First-principles data

## MnCo$_{2}$Sn (space group P4/mmm), neutral Sn monovacancy, 32-atom supercell, referenced to the pure elements
r²SCAN+rVV10 results
energy of formation: 3.03 eV

## Pt$_{3}$S$_{2}$Se$_{2}$Te$_{2}$ (space group P3m1), neutral Te antisite on the Pt site (next to 3 S and 3 Se), 36-atom supercell, referenced to the pure elements
LDA results
remark: doubtful: it includes the strain energy of another functional's geometry
energy of formation: 1.21 eV

## InAl$_{7}$P$_{3}$As$_{5}$ (space group Cm), neutral P monovacancy (next to 2 Al and 2 In), 48-atom supercell, referenced to the pure elements
r2SCAN results
energy of formation: 3.53 eV

## AgAl$_{7}$ (space group P4/mmm), neutral Al monovacancy (site 4 of 4), Al-rich environment, 32 atoms per supercell
r²SCAN+SOC results
remark: doubtful: it includes the strain energy of another functional's geometry
energy of formation: 0.64 eV

## NbW$_{3}$S$_{7}$Se (space group Cm), neutral S self-interstitial, 24-atom supercell, referenced to the pure elements
vdW-DF3-opt1 results
remark: doubtful: it includes the strain energy of another functional's geometry
energy of formation: 2.23 eV

## MgPtCu$_{4}$ (space group F$\bar{4}$3m), neutral Pt monovacancy, 24-atom supercell, referenced to the pure elements
LDA results
energy of formation: 2.36 eV

## LaCoGe (space group P4/nmm), neutral Ge self-interstitial, 24-atom supercell, referenced to the pure elements
r2SCAN results
remark: doubtful: it includes the strain energy of another functional's geometry
energy of formation: 2.37 eV

## SnGe$_{6}$ (space group P$\bar{1}$), neutral Ge monovacancy (site 4 of 6), Ge-rich environment, 28 atoms per supercell
r2SCAN results
remark: doubtful: it includes the strain energy of another functional's geometry
energy of formation: 1.87 eV

## Ba$_{4}$Ag$_{3}$Cu (space group Pmm2), neutral Ba monovacancy (next to 5 Ag and 2 Cu), 32-atom supercell, referenced to the pure elements
r2SCAN results
energy of formation: 1.63 eV

## tsumoite (BiTe), neutral Te monovacancy, Wyckoff 2d, x = 1/3, y = 2/3, z = 0.06, tellurium-rich growth
r²SCAN+rVV10 results
energy of formation: 1.82 eV

## Ba$_{2}$Au$_{3}$Sn$_{4}$Bi (space group P$\bar{4}$m2), neutral Ba self-interstitial, 30-atom supercell, referenced to the pure elements
PET-OMAD-S (machine-learned potential) results
energy of formation: 0.92 eV

## Ti$_{4}$InSnC$_{2}$ (space group P$\bar{6}$m2), neutral Ti antisite on the In site, 32-atom supercell, referenced to the pure elements
MACE-MPA-0 (machine-learned potential) results
energy of formation: 0.96 eV

## Ba$_{2}$BiNbO$_{6}$ (space group R3), neutral Nb self-interstitial, 30-atom supercell, referenced to the pure elements
SCAN+rVV10 results
remark: doubtful: it includes the strain energy of another functional's geometry
energy of formation: -0.06 eV

## HfTi$_{4}$Te$_{10}$ (space group P$\bar{3}$m1), neutral Ti antisite on the Te site (site 4 of 5), 45-atom supercell, referenced to the pure elements
r²SCAN+D3(BJ)-ATM results
remark: doubtful: it includes the strain energy of another functional's geometry
energy of formation: 3.47 eV

## Co$_{3}$NiGe$_{8}$ (space group C2), neutral Ge monovacancy (site 2 of 4), 36-atom supercell, referenced to the pure elements
PBEsol results
energy of formation: 1.86 eV

## NbW$_{4}$Mo$_{5}$ (space group P4/mmm), neutral Mo antisite on the Nb site, 40-atom supercell, referenced to the pure elements
r2SCAN results
energy of formation: 0.36 eV